First-principles data

Rh$_5$B$_4$ in P6$_3$/mmc, #194 by r2SCAN => energy above hull (E$_{hull}$) 0.0 meV/atom, cohesive energy per atom 6.19 eV atom⁻¹, electronic density of states at the Fermi level N(E$_F$) 0.43 per eV per atom, unrenormalised electronic heat capacity coefficient 9.09 mJ/(mol K²), mass density 9.57 g/cm^3; vs experimental value: density = 9.6 g/cm³ (hexagonal, theoretical density)
HfTiN in C2/m by PBEsol+DMFT => γ 7.443 mJ/(mol K²)
SrZn$_2$ in Imma, #74 by r2SCAN => entropy of lattice vibrations at 50 K 20.4 J/(mol K), entropy of lattice vibrations at 100 K 55.8 J/(mol K), entropy of lattice vibrations at 200 K 102.6 J/(mol K), entropy of lattice vibrations at 298 K 131.4 J/(mol K), entropy of lattice vibrations at 600 K 183.0 J/(mol K), entropy of lattice vibrations at 1000 K 221.1 J/(mol K)
LaRh$_2$ZnSi in P4/nmm, #129 by r2SCAN => energy above hull (E$_{hull}$) 0.0 meV/atom, cohesive energy per atom 5.14 eV atom⁻¹, electronic density of states at the Fermi level N(E$_F$) 0.34 per eV per atom, unrenormalised electronic heat capacity coefficient 4.05 mJ/(mol K²), mass density 8.14 g/cm^3
hexagonal NbSi$_2$ by r2SCAN => energy above hull (E$_{hull}$) 0.0 meV/atom, cohesive energy per atom 5.79 eV atom⁻¹, electronic density of states at the Fermi level N(E$_F$) 0.34 per eV per atom, unrenormalised electronic heat capacity coefficient 2.40 mJ/(mol K²), mass density 5.67 g/cm^3; vs experimental value: Sommerfeld coefficient = 3.45 mJ/(mol K²) (low-temperature specific heat), density = 5.66 g/cm³ (C40)
ZrFe$_6$Al$_6$ in Immm, #71 by r2SCAN => energy above hull (E$_{hull}$) 0.0 meV/atom, cohesive energy per atom 4.60 eV atom⁻¹, electronic density of states at the Fermi level N(E$_F$) 0.45 per eV per atom, unrenormalised electronic heat capacity coefficient 13.8 mJ/(mol K²), mass density 5.48 g/cm^3
CsIn7S9 in Pmmn by r2SCAN+rVV10 => entropy of lattice vibrations at 50 K 100 J/(mol K), entropy of lattice vibrations at 100 K 236 J/(mol K), entropy of lattice vibrations at 200 K 454 J/(mol K), entropy of lattice vibrations at 298 K 605 J/(mol K), entropy of lattice vibrations at 600 K 889 J/(mol K), entropy of lattice vibrations at 1000 K 1103 J/(mol K)
Sr4InP in P4/mmm by r2SCAN => energy above hull (E$_{hull}$) 76 meV/atom, cohesive energy per atom 2.84 eV atom⁻¹, electronic density of states at the Fermi level N(E$_F$) 0.45 per eV per atom, unrenormalised electronic heat capacity coefficient 6.36 mJ/(mol K²), mass density 3.59 g/cm^3
TiRhAs in F$\bar{4}$3m, #216 by r2SCAN => C$_V$ at 50 K 12.6 J/(mol K), C$_V$ at 100 K 39.0 J/(mol K), C$_V$ at 200 K 62.1 J/(mol K), C$_V$ at 298 K 68.7 J/(mol K), C$_V$ at 600 K 73.2 J/(mol K), C$_V$ at 1000 K 74.1 J/(mol K)
FeAuAl$_2$ in P4/mmm, #123 by r2SCAN => energy above hull (E$_{hull}$) 76 meV/atom, cohesive energy per atom 4.11 eV atom⁻¹, electronic density of states at the Fermi level N(E$_F$) 0.24 per eV per atom, unrenormalised electronic heat capacity coefficient 2.24 mJ/(mol K²), mass density 9.17 g/cm^3, DFT+SOC formation energy -0.309 eV atom⁻¹
Ti8C3N4 in C2/m by r2SCAN => energy above hull (E$_{hull}$) 26 meV/atom, cohesive energy per atom 6.80 eV atom⁻¹, electronic density of states at the Fermi level N(E$_F$) 0.26 per eV per atom, unrenormalised electronic heat capacity coefficient 9.2 mJ/(mol K²), mass density 5.08 g/cm^3
Nb2IrGa in Pmmm by r2SCAN => energy above hull (E$_{hull}$) 62 meV/atom, cohesive energy per atom 6.20 eV atom⁻¹, electronic density of states at the Fermi level N(E$_F$) 0.54 per eV per atom, unrenormalised electronic heat capacity coefficient 5.08 mJ/(mol K²), mass density 11.65 g/cm^3, DFT+SOC formation energy -0.497 eV atom⁻¹
ordered Ba$_{0.5}$Sr$_{0.5}$Au in Amm2, #38 by r2SCAN => energy above hull (E$_{hull}$) 13 meV/atom, cohesive energy per atom 3.46 eV atom⁻¹, electronic density of states at the Fermi level N(E$_F$) 0.65 per eV per atom, unrenormalised electronic heat capacity coefficient 3.06 mJ/(mol K²), mass density 8.12 g/cm^3, DFT+SOC formation energy -0.786 eV atom⁻¹
TiGaSi in Cmcm, #63, +2.4% biaxial strain in the (001) plane by PBEsol+DMFT => γ 4.023 mJ/(mol K²)
ordered CdSe$_{0.2}$S$_{0.8}$ in R3m, #160 by r2SCAN+rVV10 => entropy of lattice vibrations at 50 K 14.2 J/(mol K), entropy of lattice vibrations at 100 K 31.2 J/(mol K), entropy of lattice vibrations at 200 K 57.6 J/(mol K), entropy of lattice vibrations at 298 K 75.6 J/(mol K), entropy of lattice vibrations at 600 K 109.2 J/(mol K), entropy of lattice vibrations at 1000 K 134.4 J/(mol K)
PrAsSe in P4/nmm, #129 by r2SCAN => electronic density of states at the Fermi level N(E$_F$) 0.14 per eV per atom, unrenormalised electronic heat capacity coefficient 1.02 mJ/(mol K²), mass density 6.61 g/cm^3
Mg$_2$Pd$_3$Au$_3$ in Pmmm, #47 by r2SCAN => energy above hull (E$_{hull}$) 0.0 meV/atom, cohesive energy per atom 3.80 eV atom⁻¹, electronic density of states at the Fermi level N(E$_F$) 0.19 per eV per atom, unrenormalised electronic heat capacity coefficient 3.52 mJ/(mol K²), mass density 12.39 g/cm^3, DFT+SOC formation energy -0.560 eV atom⁻¹
Sr$_4$Cu$_2$Fe$_3$O$_8$Se$_2$ in I4/mmm, #139 by r2SCAN => entropy of lattice vibrations at 50 K 49 J/(mol K), entropy of lattice vibrations at 100 K 163 J/(mol K), entropy of lattice vibrations at 200 K 369 J/(mol K), entropy of lattice vibrations at 298 K 522 J/(mol K), entropy of lattice vibrations at 600 K 826 J/(mol K), entropy of lattice vibrations at 1000 K 1062 J/(mol K)
Mo2VSe2Te4 in P3m1 by PBEsol+DMFT => γ 22.068 mJ/(mol K²)
SrY$_4$S$_5$ in C2/m, #12 by r2SCAN => energy above hull (E$_{hull}$) 24 meV/atom, cohesive energy per atom 5.58 eV atom⁻¹, electronic density of states at the Fermi level N(E$_F$) 0.38 per eV per atom, unrenormalised electronic heat capacity coefficient 8.9 mJ/(mol K²), mass density 4.53 g/cm^3
CoAu in P4/nmm by PBEsol+DMFT => γ 54.10 mJ/(mol K²)
VMo in Pm-3m by r2SCAN => isotropically averaged linear thermal expansion coefficient (TEC) at 300 K 6.409 10⁻⁶/K, average Grüneisen parameter at 300 K 1.706, constant-pressure heat capacity (Cp) at 300 K 46.88 J/(mol K), entropy at 298.15 K 53.80 J/(mol K)
NaYS2 in R-3m by r2SCAN => C$_V$ at 50 K 21.2 J/(mol K), C$_V$ at 100 K 57.2 J/(mol K), C$_V$ at 200 K 84.8 J/(mol K), C$_V$ at 298 K 92.8 J/(mol K), C$_V$ at 600 K 98.0 J/(mol K), C$_V$ at 1000 K 99.2 J/(mol K)
ZnInGaO$_4$ in R3m, #160 by r2SCAN => C$_V$ at 50 K 19.6 J/(mol K), C$_V$ at 100 K 53.9 J/(mol K), C$_V$ at 200 K 107.1 J/(mol K), C$_V$ at 298 K 135.8 J/(mol K), C$_V$ at 600 K 163.1 J/(mol K), C$_V$ at 1000 K 170.1 J/(mol K)
CaAlOsO$_6$ in P$\bar{3}$1c, #163 by r2SCAN => energy above hull (E$_{hull}$) 28 meV/atom, cohesive energy per atom 5.62 eV atom⁻¹, electronic density of states at the Fermi level N(E$_F$) 0.11 per eV per atom, unrenormalised electronic heat capacity coefficient 2.34 mJ/(mol K²), mass density 5.41 g/cm^3, DFT+SOC formation energy -2.193 eV atom⁻¹
Sc7Ni2Te2 in Imm2, +1.5% uniaxial strain along [100] by PBEsol+DMFT => γ 25.63 mJ/(mol K²)
Cu$_4$Ag$_3$Au$_2$ in C2/m, #12 by r2SCAN => energy above hull (E$_{hull}$) 73 meV/atom, cohesive energy per atom 3.42 eV atom⁻¹, electronic density of states at the Fermi level N(E$_F$) 0.27 per eV per atom, unrenormalised electronic heat capacity coefficient 5.76 mJ/(mol K²), mass density 12.12 g/cm^3, DFT+SOC formation energy 0.021 eV atom⁻¹
GaAl$_2$N$_3$ in Immm, #71 by r2SCAN => lowest ω$_{opt}$(Γ) (< 0 if imaginary) 204.2 1/cm, isotropically averaged linear thermal expansion coefficient (TEC) at 300 K 7.585 10⁻⁶/K, average Grüneisen parameter at 300 K 1.848, constant-pressure heat capacity (Cp) at 300 K 104.16 J/(mol K), entropy at 298.15 K 77.10 J/(mol K)
CoSi(BO$_3$)$_2$ in R$\bar{3}$, #148 by r2SCAN+U => C$_V$ at 50 K 7 J/(mol K), C$_V$ at 100 K 34 J/(mol K), C$_V$ at 200 K 96 J/(mol K), C$_V$ at 298 K 140 J/(mol K), C$_V$ at 600 K 205 J/(mol K), C$_V$ at 1000 K 231 J/(mol K)
corkite (PbFe$_3$(PO$_4$)(SO$_4$)(OH)$_6$) by r2SCAN+U => entropy of lattice vibrations at 50 K 39 J/(mol K), entropy of lattice vibrations at 100 K 112 J/(mol K), entropy of lattice vibrations at 200 K 265 J/(mol K), entropy of lattice vibrations at 298 K 400 J/(mol K), entropy of lattice vibrations at 600 K 718 J/(mol K), entropy of lattice vibrations at 1000 K 996 J/(mol K)
tetragonal TaO(PO$_4$) by r2SCAN => entropy of lattice vibrations at 50 K 6.3 J/(mol K), entropy of lattice vibrations at 100 K 26.6 J/(mol K), entropy of lattice vibrations at 200 K 72.1 J/(mol K), entropy of lattice vibrations at 298 K 112.7 J/(mol K), entropy of lattice vibrations at 600 K 206.5 J/(mol K), entropy of lattice vibrations at 1000 K 287.0 J/(mol K)
Pd$_7$Ga$_3$ with 7/14 substitution of Pd atoms by Fe and 1/6 substitution of Ga atoms by Bi by r2SCAN (remark: it fails the test of stability) => relative volume of formation -10.1 %, heat of formation -0.225 eV/atom, signed distance to the convex hull of competing phases (negative if stable) 0.17 eV/atom